Simulation summary

## CsHgSb (P6₃/mmc), Ge-for-Sb substitution, 1 in every 8 substituted
revTPSS results
calculated gap between filled and empty levels: 0.000 eV

## WMo3S4Te4 (P3m1), neutral Te vacancy (site 3 of 4), 36-atom cell
DFT (PBEsol) results
remark: doubtful
calculated gap between filled and empty levels: 0.027 eV

## K₄BePAs (R3m), neutral missing As atom, 28-atom supercell
DFT-LDA results
calculated gap between filled and empty levels: 0.000 eV

## ordered HgS₀.₅Te₀.₅ (P-4m2), -0.5% biaxial strain in the (001) plane
PBE+D3 results
calculated gap between filled and empty levels: 0.000 eV

## ordered W₀.₅Mo₀.₅S₁.₅Te₀.₅ (P3m1), As-for-Te substitution, 1 in every 4 substituted
PBE+D3(BJ) results
calculated gap between filled and empty levels: 0.000 eV

## NaFeF₃ (Cmcm)
PBEsol+U results
calculated gap between filled and empty levels: 1.820 eV

## ordered Cd₀.₅Hg₀.₅Te (R3m)
DFT (r2SCAN) results
calculated gap between filled and empty levels: 0.137 eV